Computed values

N3ScV2 in Immm
functional: BEEF-vdW
remark: doubtful: it includes the strain energy of another functional's geometry
E_f: -1.19 eV atom⁻¹